{"formula": "Sr2CuO3 (distrontium copper trioxide)", "sg": "Immm, #71", "xc": "DFT-PBE", "unit cell volume (12 atoms) [Å³]": 178.5, "volume per atom [Å³]": 14.87}
{"formula": "ReP2", "sg": "P6_3/mmc, #194", "xc": "DFT (r2SCAN)", "unit-cell volume [Å³]": 94.18, "number of formula units Z": 2}
{"formula": "ordered CuMg0.25Cd0.75Bi", "sg": "P-43m, #215", "xc": "PET-OMAD-S (machine-learned potential)", "cell volume V (12 atoms) [Å³]": 261.7}
{"formula": "SrPd5Sb2", "sg": "Immm, #71", "xc": "DFT (r2SCAN)", "unit cell volume [Å³]": 322.9, "number of atoms in the cell": 16}
{"formula": "AmCl2", "sg": "P21/c", "xc": "DFT-PBEsol", "remark": "doubtful", "cell volume (Z = 4) [Å³]": 316.4, "volume per atom [Å³]": 26.37}
{"formula": "Sc2RuRh5C", "sg": "I4mm, #107", "xc": "r²SCAN+rVV10", "unit cell volume (Z = 2) [Å³]": 247.9}
{"formula": "TiNb4C2N3", "sg": "R-3m", "xc": "PET-OMAD-S (machine-learned potential)", "cell volume (hexagonal axes, 30 atoms) [Å³]": 315.6, "volume per atom [Å³]": 10.52}
{"formula": "MgGa2SiO6", "sg": "I4/m, #87", "xc": "DFT (r2SCAN)", "volume of the conventional unit cell [Å³]": 190.4, "number of formula units Z": 2, "volume per atom [Å³]": 9.521}
{"formula": "Sn4Pb", "sg": "I4/m, #87", "xc": "HSEsol", "cell volume [Å³]": 270.6, "number of formula units Z": 2}
{"formula": "Heusler Ni2ZrSn", "xc": "B3LYP", "unit cell volume [Å³]": 254.6, "number of formula units Z": 4, "volume per atom [Å³]": 15.91}
{"formula": "GaAl3As2PSb", "sg": "Pm, #6", "xc": "BEEF-vdW", "volume of the conventional unit cell [Å³]": 197.4, "number of formula units Z": 1}
{"formula": "SiGe", "sg": "I-4m2, #119", "xc": "GFN1-xTB (tight binding)", "volume of the unit cell [Å³]": 71.50, "number of formula units Z": 2}
{"formula": "Ba3CaSe4", "sg": "P4/mmm", "xc": "DFT-PBEsol", "conventional cell volume (8 atoms) [Å³]": 264.2}
{"formula": "MgZn4O5", "sg": "R-3m, #166", "xc": "DFT-PBE", "unit cell volume (hexagonal axes) [Å³]": 302.4, "number of formula units Z": 3}
{"formula": "Li22Cu4O13", "sg": "I4/m", "xc": "DFT (r2SCAN)", "cell volume V (Z = 2) [Å³]": 701.2, "volume per atom [Å³]": 8.990}
{"formula": "CaNiC", "sg": "P4_2/mmc, #131", "xc": "DFT (r2SCAN)", "unit-cell volume [Å³]": 94.32, "number of atoms in the cell": 6}